First-principles data

| Formula | Space group | Method | Result |
|---|---|---|---|
| CuNiFeTe3 | P21/m | r2SCAN+rVV10 | Cu-3d N(E_F) per eV per Cu atom 0.17; Ni-3d N(E_F) per eV per Ni atom 0.52; Fe-3d N(E_F) per eV per Fe atom 0.61; Te-5s N(E_F) per eV per Te atom 0.009; Te-5p N(E_F) per eV per Te atom 0.48 |
| SrCo4Si6 | I-42m, no. 121 | r²SCAN | Sr-4d N(E_F) per eV per Sr atom 0.15; Co-3d N(E_F) per eV per Co atom 0.63; Si-3p N(E_F) per eV per Si atom 0.18 |
| Ti2PdIn | P4/mmm, no. 123 | r²SCAN | Ti-3d N(E_F) per eV per Ti atom 0.73; Pd-4d N(E_F) per eV per Pd atom 0.21; In-5s N(E_F) per eV per In atom 0.017; In-5p N(E_F) per eV per In atom 0.11 |
| Ag2Zn9Al | P4/mmm | r²SCAN | Ag-4d N(E_F) per eV per Ag atom 0.051; Zn-3d N(E_F) per eV per Zn atom 0.008; Al-3p N(E_F) per eV per Al atom 0.28 |
| Zr4Rh | Cc, no. 9 | r²SCAN | Zr-4d N(E_F) per eV per Zr atom 0.88; Rh-4d N(E_F) per eV per Rh atom 0.36 |
| ScZrAs | P4/nmm, no. 129 | r²SCAN | Sc-3d N(E_F) per eV per Sc atom 1.41; Zr-4d N(E_F) per eV per Zr atom 0.95; As-4s N(E_F) per eV per As atom 0.005; As-4p N(E_F) per eV per As atom 0.044 |
| MgNi5Al6 | Cmmm, no. 65 | r²SCAN | Ni-3d N(E_F) per eV per Ni atom 0.34; Al-3p N(E_F) per eV per Al atom 0.21 |
| Ta13Mo3 | Amm2, no. 38 | r²SCAN | Ta-5d N(E_F) per eV per Ta atom 0.96; Mo-4d N(E_F) per eV per Mo atom 0.75 |
| Hf3Zr2In2 | C2/m, no. 12 | r²SCAN | Hf-5d N(E_F) per eV per Hf atom 0.86; Zr-4d N(E_F) per eV per Zr atom 0.76; In-5s N(E_F) per eV per In atom 0.020; In-5p N(E_F) per eV per In atom 0.34 |
| Ca3LaY2Te6 | C2/m, no. 12 | r2SCAN+rVV10 | Ca-3d N(E_F) per eV per Ca atom 0.29; La-5d N(E_F) per eV per La atom 1.14; La-4f N(E_F) per eV per La atom 0.18; Y-4d N(E_F) per eV per Y atom 1.13; Te-5s N(E_F) per eV per Te atom 0.004; Te-5p N(E_F) per eV per Te atom 0.065 |
| LaMg4Ni2 | Cmmm, no. 65 | r²SCAN | La-5d N(E_F) per eV per La atom 0.93; La-4f N(E_F) per eV per La atom 0.082; Ni-3d N(E_F) per eV per Ni atom 0.54 |
| HfPt9Ga2 | P4/mmm | r²SCAN | Hf-5d N(E_F) per eV per Hf atom 0.16; Pt-5d N(E_F) per eV per Pt atom 0.68; Ga-4s N(E_F) per eV per Ga atom 0.046; Ga-4p N(E_F) per eV per Ga atom 0.085 |
| ScHf3Zn4 | Pmmm, no. 47 | r²SCAN | Sc-3d N(E_F) per eV per Sc atom 1.02; Hf-5d N(E_F) per eV per Hf atom 1.00; Zn-3d N(E_F) per eV per Zn atom 0.014 |
| Na5(CN2)3 | Im-3m, no. 229 | r²SCAN | C-2p N(E_F) per eV per C atom 0.004; N-2p N(E_F) per eV per N atom 0.82 |
| La3YSn2 | Ibam, no. 72 | r²SCAN | La-5d N(E_F) per eV per La atom 0.76; La-4f N(E_F) per eV per La atom 0.079; Y-4d N(E_F) per eV per Y atom 0.98; Sn-5s N(E_F) per eV per Sn atom 0.011; Sn-5p N(E_F) per eV per Sn atom 0.18 |
| Sr2YPt4Ge3 | P-4m2, no. 115 | r²SCAN | Sr-4d N(E_F) per eV per Sr atom 0.33; Y-4d N(E_F) per eV per Y atom 0.45; Pt-5d N(E_F) per eV per Pt atom 0.26; Ge-4s N(E_F) per eV per Ge atom 0.045; Ge-4p N(E_F) per eV per Ge atom 0.39 |
| BaPt4In | F-43m, no. 216 | r²SCAN | Ba-5d N(E_F) per eV per Ba atom 0.087; Pt-5d N(E_F) per eV per Pt atom 0.33; In-5s N(E_F) per eV per In atom 0.031; In-5p N(E_F) per eV per In atom 0.10 |
| ordered BaIn0.5Ga2Al1.5 | P-4m2, no. 115 | r²SCAN | Ba-5d N(E_F) per eV per Ba atom 0.17; In-5s N(E_F) per eV per In atom 0.076; In-5p N(E_F) per eV per In atom 0.14; Ga-4s N(E_F) per eV per Ga atom 0.036; Ga-4p N(E_F) per eV per Ga atom 0.21; Al-3p N(E_F) per eV per Al atom 0.14 |
| RuZn3 | I4/mmm, no. 139 | r²SCAN | Ru-4d N(E_F) per eV per Ru atom 0.38; Zn-3d N(E_F) per eV per Zn atom 0.004 |
| La3Ni4Zn4 | Immm, no. 71 | r²SCAN | La-5d N(E_F) per eV per La atom 0.76; La-4f N(E_F) per eV per La atom 0.11; Ni-3d N(E_F) per eV per Ni atom 0.36; Zn-3d N(E_F) per eV per Zn atom 0.009 |
| LaCu9Sn4 | I4/mcm, no. 140 | r²SCAN | La-5d N(E_F) per eV per La atom 0.62; La-4f N(E_F) per eV per La atom 0.095; Cu-3d N(E_F) per eV per Cu atom 0.066; Sn-5s N(E_F) per eV per Sn atom 0.049; Sn-5p N(E_F) per eV per Sn atom 0.27 |
| Sc2Ga3 | Fdd2 | r²SCAN | Sc-3d N(E_F) per eV per Sc atom 1.10; Ga-4s N(E_F) per eV per Ga atom 0.033; Ga-4p N(E_F) per eV per Ga atom 0.26 |
| YZn6Ga6 | Immm, no. 71 | r²SCAN | Y-4d N(E_F) per eV per Y atom 0.41; Zn-3d N(E_F) per eV per Zn atom 0.011; Ga-4s N(E_F) per eV per Ga atom 0.10; Ga-4p N(E_F) per eV per Ga atom 0.23 |
| Sr3LaAu4 | Im-3m | r²SCAN | Sr-4d N(E_F) per eV per Sr atom 0.69; La-5d N(E_F) per eV per La atom 1.39; La-4f N(E_F) per eV per La atom 0.16; Au-5d N(E_F) per eV per Au atom 0.069 |
| CaAu3Si | P4/nmm, no. 129 | r²SCAN | Ca-3d N(E_F) per eV per Ca atom 0.46; Au-5d N(E_F) per eV per Au atom 0.072; Si-3p N(E_F) per eV per Si atom 0.31 |
| RhAg2Zn3 | Cmmm, no. 65 | r²SCAN | Rh-4d N(E_F) per eV per Rh atom 0.44; Ag-4d N(E_F) per eV per Ag atom 0.040; Zn-3d N(E_F) per eV per Zn atom 0.007 |
| LaY2S3 | P-3m1, no. 164 | r²SCAN | La-5d N(E_F) per eV per La atom 0.81; La-4f N(E_F) per eV per La atom 0.23; Y-4d N(E_F) per eV per Y atom 0.70; S-3p N(E_F) per eV per S atom 0.070 |
| SrRh | Cmcm, no. 63 | r²SCAN | Sr-4d N(E_F) per eV per Sr atom 0.22; Rh-4d N(E_F) per eV per Rh atom 0.75 |
| SrGaGe | P3m1, no. 156 | r²SCAN | Sr-4d N(E_F) per eV per Sr atom 0.52; Ga-4s N(E_F) per eV per Ga atom 0.041; Ga-4p N(E_F) per eV per Ga atom 0.25; Ge-4s N(E_F) per eV per Ge atom 0.021; Ge-4p N(E_F) per eV per Ge atom 0.24 |
| La3PdPt3 | Imm2 | r²SCAN | La-5d N(E_F) per eV per La atom 0.78; La-4f N(E_F) per eV per La atom 0.074; Pd-4d N(E_F) per eV per Pd atom 0.20; Pt-5d N(E_F) per eV per Pt atom 0.17 |
| Rb3Tl2NpSe6 | C2/m, no. 12 | r2SCAN+rVV10 | Tl-6s N(E_F) per eV per Tl atom 0.78; Tl-6p N(E_F) per eV per Tl atom 0.020; Np-6d N(E_F) per eV per Np atom 0.63; Np-5f N(E_F) per eV per Np atom 0.50; Se-4p N(E_F) per eV per Se atom 0.34 |
| ordered VW0.5Mo2.5 | I4/mmm, no. 139 | r²SCAN | V-3d N(E_F) per eV per V atom 0.43; W-5d N(E_F) per eV per W atom 0.24; Mo-4d N(E_F) per eV per Mo atom 0.34 |